DFT results

[PBEsol+SOC] FeCN2 in P63/mmc (remark: not the ground state): total moment μ_tot = 3.92 μB per formula unit
[DFT (r2SCAN)] Sc2OsC2 in Immm: magnetic moment = 0.00 μB per formula unit
[DFT (r2SCAN)] SrZnGa2S5 in P21: total moment μ_tot = 0.00 μB per formula unit
[DFT (LDA)] MnFeNi6 in Pmm2 (remark: another spin order may be lower): net moment = 8.84 μB/formula unit